First-principles data

At the DFT (PBEsol) level, Na5LiSe6 (space group P-62m) shows a cell volume V of 292.8 Å³ and a number of atoms in the cell of 12.

At the DFT (PBE) level, MgN<sub>2</sub>Sn (space group P-6m2, hexagonal) shows a conventional cell volume of 53.21 Å³ and a number of atoms in the cell of 4.